Computed values

HfGe in Pnma was studied in DFT-r2SCAN, where its average Bader volume per Hf atom equals 15.1 Å3 and its average Bader volume per Ge atom equals 21.2 Å3. Hg2CdTe3 in Cc was studied in r2SCAN+SOC (remark: The undoped crystal's own electrons and holes change the coefficient by 10 μV/K or more up to 10¹⁹ per cm³ at 300 K, up to 10¹⁹ at 600 K and up to 10²⁰ at 900 K, and the second set's often at heavier doping and lower temperature too. Those values, of which some even have their sign reversed, hang on the gap, and on giving electrons and holes the same relaxation time. r2SCAN can close a real gap. HSE06 gives these bands a gap of 0.18 eV), where its σ/τ (undoped, 300 K) equals 0.47 ×10¹⁸ per Ω m s, its σ/τ (undoped, 600 K) equals 1.2 ×10¹⁸ per Ω m s and its σ/τ (undoped, 900 K) equals 2.2 ×10¹⁸ per Ω m s. Within r2SCAN+U, NiMn2Fe3(PO4)6 in P1 is found to have a G-modulus of 46.4 GPa, a Young's modulus E of 123 GPa, a Poisson's ratio σ of 0.32, a crystal density of 3.52 g/cm³, a hydrostatic bulk modulus of 112 GPa and an elastic anisotropy index Aᵁ of 0.64. Within HSE06+BSE, zinc-blende BeSe in F-43m (biaxial ε_∥ = -0.8%, (110) plane) is found to have a RI at 589 nm (incl. excitons) of 2.637. NbCoIr2 in Amm2 was studied in r2SCAN+SOC, where its anisotropy constant K equals 1.88 MJ/m³ and its magnetic anisotropy energy (MAE) equals 0.66 meV per magnetic atom. Within r2SCAN with HSE06 band edges, HfRu/a-HfO2 (remark: a learned potential made the glass; doubtful) is found to have a Φ_Bp of 4.14 eV. CuPt-ordered GaAs0.5P0.5 was studied in Boltzmann equation in r2SCAN+rVV10, where its off-diagonal fraction κ_OD/κ_L at 300 K (BTE, r2SCAN) equals 0.00 %, its lattice thermal conductivity anisotropy ratio κ_max/κ_min at 300 K (BTE, r2SCAN) equals 1.10, its minimum principal component of κ_ph(300 K) from the BTE at the r²SCAN level equals 40.42 W/m-K, its average frequency-normalised phonon linewidth at 300 K (Boltzmann transport, r2SCAN) equals 0.60 % and its average lattice thermal conductivity at 300 K (r2SCAN+rVV10) equals 42.98 W/m-K. As measured, GaAs0.5P0.5 (alloy, F-43m) has a thermal conductivity of 0.14 W/(cm K), or 14 W/(m K) (polycrystal, 273 K, Te-, Se- or Si-doped, n = 2-4e18 cm-3). Within DFT-PBEsol, V2NiRu7Si6 in Fmm2 is found to have an average volume per atom of 12.4 Å^3/atom. A (112) slab of AgAuF4 in I4/mcm (top layer F, then 2 F, from the bulk band edges) was studied in DFT-r2SCAN, where its surface EA equals 6.23 eV. Within r2SCAN+rVV10, TaSn4S8Se2 in P3m1 is found to have a DOS within ~0.4 eV of E_F of 0.166 states/eV per atom. A (102) slab of Zn2Fe(PO4)2·4H2O in P2_1/c (top layer O, then H) was studied in r2SCAN+U, where its magnetic moment within the atomic spheres of the uppermost Fe atoms equals 3.40 Bohr magnetons. La2PbI2 in C2/m was studied in HSE06+D3, where its calculated energy band gap equals 0.55 eV.